Compound  Symmetry  System  Method  Remark  Highest-frequency Γ mode without LO–TO splitting [cm^-1]
HfCoCuAl  Pmm2, no. 25  -  PET-OMat-S (machine-learned potential)  without LO-TO splitting  334
InGa<sub>3</sub>As<sub>3</sub>N  Pm, no. 6  under uniaxial strain of +1.2% in the [001] direction  DFT-PBEsol  without LO-TO splitting  550